DFT results

At the r2SCAN+rVV10 level, BaCa4Te5 in #87 shows a unit cell volume of 686.4 Å³ and a number of formula units Z of 2.